Computed values

* C$_{14}$H$_{8}$ClNO$_{2}$ (space group P2$_{1}$2$_{1}$2$_{1}$, orthorhombic): SCAN+rVV10 (remark: doubtful: the cell isn't fully relaxed) unit cell volume 1045 Å³, number of atoms in the cell 104, volume per atom 10.05 Å³